DFT results

NaLuP2S6 (P-1) was studied in r2SCAN, where its 50 K vibrational entropy equals 36 J/(mol K), its 100 K vibrational entropy equals 100 J/(mol K), its 200 K vibrational entropy equals 209 J/(mol K), its 298 K vibrational entropy equals 290 J/(mol K), its 600 K vibrational entropy equals 449 J/(mol K) and its 1000 K vibrational entropy equals 573 J/(mol K).
Li2CdGeO4 (Pmn21) was studied in r2SCAN, where its 50 K vibrational entropy equals 12.0 J/(mol K), its 100 K vibrational entropy equals 37.6 J/(mol K), its 200 K vibrational entropy equals 94.4 J/(mol K), its 298 K vibrational entropy equals 147.2 J/(mol K), its 600 K vibrational entropy equals 264.0 J/(mol K) and its 1000 K vibrational entropy equals 360.8 J/(mol K).
ordered Sc0.5Al0.5N (Pmc2_1) was studied in r2SCAN, where its 50 K vibrational entropy equals 0.8 J/(mol K), its 100 K vibrational entropy equals 4.2 J/(mol K), its 200 K vibrational entropy equals 15.4 J/(mol K), its 298 K vibrational entropy equals 26.8 J/(mol K), its 600 K vibrational entropy equals 54.8 J/(mol K) and its 1000 K vibrational entropy equals 78.6 J/(mol K).
Sr3PBr3 (I4_132) was studied in r2SCAN+rVV10, where its 50 K vibrational entropy equals 47.6 J/(mol K), its 100 K vibrational entropy equals 123.9 J/(mol K), its 200 K vibrational entropy equals 228.2 J/(mol K), its 298 K vibrational entropy equals 294.7 J/(mol K), its 600 K vibrational entropy equals 414.4 J/(mol K) and its 1000 K vibrational entropy equals 503.3 J/(mol K).
Within r2SCAN, tetragonal β-Bi2O3 is found to have a 50 K vibrational entropy of 23.0 J/(mol K), a 100 K vibrational entropy of 56.5 J/(mol K), a 200 K vibrational entropy of 110.0 J/(mol K), a 298 K vibrational entropy of 149.5 J/(mol K), a 600 K vibrational entropy of 229.5 J/(mol K) and a 1000 K vibrational entropy of 291.0 J/(mol K). In the lab, Bi2O3 (monoclinic, P21/c) shows a standard entropy of 151.5 J/(mol K) (298 K).
Within r2SCAN, Hg3AsS4Br (P63mc) is found to have a 50 K vibrational entropy of 91.8 J/(mol K), a 100 K vibrational entropy of 177.3 J/(mol K), a 200 K vibrational entropy of 297.9 J/(mol K), a 298 K vibrational entropy of 378.9 J/(mol K), a 600 K vibrational entropy of 530.1 J/(mol K) and a 1000 K vibrational entropy of 643.5 J/(mol K).
Within r2SCAN+rVV10, InAlS3 (Cmc2_1) is found to have a 50 K vibrational entropy of 14.5 J/(mol K), a 100 K vibrational entropy of 43.0 J/(mol K), a 200 K vibrational entropy of 97.5 J/(mol K), a 298 K vibrational entropy of 139.5 J/(mol K), a 600 K vibrational entropy of 221.0 J/(mol K) and a 1000 K vibrational entropy of 283.5 J/(mol K).
MnRe2O8 (C2/m) was studied in r2SCAN+U+rVV10, where its 50 K vibrational entropy equals 36 J/(mol K), its 100 K vibrational entropy equals 94 J/(mol K), its 200 K vibrational entropy equals 191 J/(mol K), its 298 K vibrational entropy equals 266 J/(mol K), its 600 K vibrational entropy equals 424 J/(mol K) and its 1000 K vibrational entropy equals 554 J/(mol K).
ZnBe3O4 (I-42m) was studied in r2SCAN, where its 50 K vibrational entropy equals 2.4 J/(mol K), its 100 K vibrational entropy equals 12.0 J/(mol K), its 200 K vibrational entropy equals 44.8 J/(mol K), its 298 K vibrational entropy equals 84.0 J/(mol K), its 600 K vibrational entropy equals 187.2 J/(mol K) and its 1000 K vibrational entropy equals 280.0 J/(mol K).
Within r2SCAN, Mg8B5N10I (Imma) is found to have a 50 K vibrational entropy of 29 J/(mol K), a 100 K vibrational entropy of 94 J/(mol K), a 200 K vibrational entropy of 245 J/(mol K), a 298 K vibrational entropy of 386 J/(mol K), a 600 K vibrational entropy of 708 J/(mol K) and a 1000 K vibrational entropy of 982 J/(mol K).
Within r2SCAN, RbY2CuS4 (Cmcm) is found to have a 50 K vibrational entropy of 27.2 J/(mol K), a 100 K vibrational entropy of 88.0 J/(mol K), a 200 K vibrational entropy of 190.4 J/(mol K), a 298 K vibrational entropy of 262.4 J/(mol K), a 600 K vibrational entropy of 396.0 J/(mol K) and a 1000 K vibrational entropy of 496.8 J/(mol K).
Within r2SCAN+rVV10, TlTbTe2 (R-3m) is found to have a 50 K vibrational entropy of 46.8 J/(mol K), a 100 K vibrational entropy of 100.4 J/(mol K), a 200 K vibrational entropy of 164.8 J/(mol K), a 298 K vibrational entropy of 204.0 J/(mol K), a 600 K vibrational entropy of 273.2 J/(mol K) and a 1000 K vibrational entropy of 324.0 J/(mol K).
Within r2SCAN, AgMnSe2 (R3m) is found to have a 50 K vibrational entropy of 37.6 J/(mol K), a 100 K vibrational entropy of 80.0 J/(mol K), a 200 K vibrational entropy of 138.8 J/(mol K), a 298 K vibrational entropy of 176.4 J/(mol K), a 600 K vibrational entropy of 245.2 J/(mol K) and a 1000 K vibrational entropy of 295.6 J/(mol K).
Within r2SCAN, HoBi2O4Cl (P4/mmm) is found to have a 50 K vibrational entropy of 24.0 J/(mol K), a 100 K vibrational entropy of 72.8 J/(mol K), a 200 K vibrational entropy of 155.2 J/(mol K), a 298 K vibrational entropy of 218.4 J/(mol K), a 600 K vibrational entropy of 346.4 J/(mol K) and a 1000 K vibrational entropy of 445.6 J/(mol K).
Hf2N2S (Immm) was studied in r2SCAN, where its 50 K vibrational entropy equals 10.5 J/(mol K), its 100 K vibrational entropy equals 35.0 J/(mol K), its 200 K vibrational entropy equals 79.5 J/(mol K), its 298 K vibrational entropy equals 115.5 J/(mol K), its 600 K vibrational entropy equals 191.5 J/(mol K) and its 1000 K vibrational entropy equals 252.5 J/(mol K).
Within r2SCAN+rVV10, Mg2P2Se6 (R-3) is found to have a 50 K vibrational entropy of 38 J/(mol K), a 100 K vibrational entropy of 112 J/(mol K), a 200 K vibrational entropy of 233 J/(mol K), a 298 K vibrational entropy of 318 J/(mol K), a 600 K vibrational entropy of 483 J/(mol K) and a 1000 K vibrational entropy of 608 J/(mol K).
Within r2SCAN+U, Ca2CrSbO6 (P2_1/m) is found to have a 50 K vibrational entropy of 6 J/(mol K), a 100 K vibrational entropy of 35 J/(mol K), a 200 K vibrational entropy of 111 J/(mol K), a 298 K vibrational entropy of 179 J/(mol K), a 600 K vibrational entropy of 330 J/(mol K) and a 1000 K vibrational entropy of 451 J/(mol K).
delafossite LuAgO2 was studied in r2SCAN, where its 50 K vibrational entropy equals 18.4 J/(mol K), its 100 K vibrational entropy equals 43.2 J/(mol K), its 200 K vibrational entropy equals 83.2 J/(mol K), its 298 K vibrational entropy equals 114.0 J/(mol K), its 600 K vibrational entropy equals 176.8 J/(mol K) and its 1000 K vibrational entropy equals 226.4 J/(mol K).
Within r2SCAN+U, DyFeO3 (Pnma) is found to have a 50 K vibrational entropy of 7.0 J/(mol K), a 100 K vibrational entropy of 25.0 J/(mol K), a 200 K vibrational entropy of 66.0 J/(mol K), a 298 K vibrational entropy of 101.5 J/(mol K), a 600 K vibrational entropy of 178.0 J/(mol K) and a 1000 K vibrational entropy of 239.5 J/(mol K).
Within r2SCAN, Zr4Ni2N (Fd-3m) is found to have a 50 K vibrational entropy of 20.3 J/(mol K), a 100 K vibrational entropy of 69.3 J/(mol K), a 200 K vibrational entropy of 154.7 J/(mol K), a 298 K vibrational entropy of 214.9 J/(mol K), a 600 K vibrational entropy of 330.4 J/(mol K) and a 1000 K vibrational entropy of 417.9 J/(mol K).
Within r2SCAN+rVV10, Mn3Si2Te6 (P-31c) is found to have a 50 K vibrational entropy of 73 J/(mol K), a 100 K vibrational entropy of 184 J/(mol K), a 200 K vibrational entropy of 338 J/(mol K), a 298 K vibrational entropy of 438 J/(mol K), a 600 K vibrational entropy of 624 J/(mol K) and a 1000 K vibrational entropy of 762 J/(mol K).
Within r2SCAN+rVV10, Sr6Sb2AsP (P2_1/c) is found to have a 50 K vibrational entropy of 81 J/(mol K), a 100 K vibrational entropy of 194 J/(mol K), a 200 K vibrational entropy of 344 J/(mol K), a 298 K vibrational entropy of 439 J/(mol K), a 600 K vibrational entropy of 611 J/(mol K) and a 1000 K vibrational entropy of 738 J/(mol K).
Within r2SCAN, Ta2Ir2InSb (I-42d) is found to have a 50 K vibrational entropy of 19.2 J/(mol K), a 100 K vibrational entropy of 69.6 J/(mol K), a 200 K vibrational entropy of 153.6 J/(mol K), a 298 K vibrational entropy of 208.8 J/(mol K), a 600 K vibrational entropy of 310.8 J/(mol K) and a 1000 K vibrational entropy of 387.0 J/(mol K).
Nb3ICl7 (P3m1) was studied in r2SCAN+rVV10, where its 50 K vibrational entropy equals 31 J/(mol K), its 100 K vibrational entropy equals 100 J/(mol K), its 200 K vibrational entropy equals 232 J/(mol K), its 298 K vibrational entropy equals 328 J/(mol K), its 600 K vibrational entropy equals 510 J/(mol K) and its 1000 K vibrational entropy equals 649 J/(mol K).
Within r2SCAN+U, Sr3CoIrO6 (C2/c) is found to have a 50 K vibrational entropy of 19 J/(mol K), a 100 K vibrational entropy of 73 J/(mol K), a 200 K vibrational entropy of 179 J/(mol K), a 298 K vibrational entropy of 264 J/(mol K), a 600 K vibrational entropy of 437 J/(mol K) and a 1000 K vibrational entropy of 573 J/(mol K).
rock-salt VN (Fm-3m) was studied in r2SCAN, where its 50 K vibrational entropy equals 0.8 J/(mol K), its 100 K vibrational entropy equals 6.4 J/(mol K), its 200 K vibrational entropy equals 21.2 J/(mol K), its 298 K vibrational entropy equals 34.8 J/(mol K), its 600 K vibrational entropy equals 64.8 J/(mol K) and its 1000 K vibrational entropy equals 89.0 J/(mol K). In experiments on it, the standard entropy is 8.91 cal/(mol K) (298 K, S298 - S0, without zero-point entropy).
BaS2F10 (C2/c) was studied in r2SCAN+rVV10, where its 50 K vibrational entropy equals 47 J/(mol K), its 100 K vibrational entropy equals 118 J/(mol K), its 200 K vibrational entropy equals 240 J/(mol K), its 298 K vibrational entropy equals 337 J/(mol K), its 600 K vibrational entropy equals 536 J/(mol K) and its 1000 K vibrational entropy equals 694 J/(mol K).
Within r2SCAN+U+rVV10, CoMn3O8 (R-3m) is found to have a 50 K vibrational entropy of 7 J/(mol K), a 100 K vibrational entropy of 28 J/(mol K), a 200 K vibrational entropy of 90 J/(mol K), a 298 K vibrational entropy of 158 J/(mol K), a 600 K vibrational entropy of 328 J/(mol K) and a 1000 K vibrational entropy of 470 J/(mol K).
MnCrGeO6 (P4_2nm) was studied in r2SCAN+U, where its 50 K vibrational entropy equals 2.7 J/(mol K), its 100 K vibrational entropy equals 17.1 J/(mol K), its 200 K vibrational entropy equals 68.4 J/(mol K), its 298 K vibrational entropy equals 121.5 J/(mol K), its 600 K vibrational entropy equals 249.3 J/(mol K) and its 1000 K vibrational entropy equals 356.4 J/(mol K).
MgCu2-type SrAl2 (Fd-3m) was studied in r2SCAN, where its 50 K vibrational entropy equals 7.2 J/(mol K), its 100 K vibrational entropy equals 29.4 J/(mol K), its 200 K vibrational entropy equals 69.6 J/(mol K), its 298 K vibrational entropy equals 96.9 J/(mol K), its 600 K vibrational entropy equals 147.6 J/(mol K) and its 1000 K vibrational entropy equals 185.4 J/(mol K).
Within r2SCAN+rVV10, K3Tl5Br8 (R-3m) is found to have a 50 K vibrational entropy of 245 J/(mol K), a 100 K vibrational entropy of 470 J/(mol K), a 200 K vibrational entropy of 733 J/(mol K), a 298 K vibrational entropy of 890 J/(mol K), a 600 K vibrational entropy of 1166 J/(mol K) and a 1000 K vibrational entropy of 1370 J/(mol K).
Within r2SCAN, LiCaGaN2 (P21/c) is found to have a 50 K vibrational entropy of 2.5 J/(mol K), a 100 K vibrational entropy of 15.5 J/(mol K), a 200 K vibrational entropy of 51.5 J/(mol K), a 298 K vibrational entropy of 85.5 J/(mol K), a 600 K vibrational entropy of 160.5 J/(mol K) and a 1000 K vibrational entropy of 221.5 J/(mol K).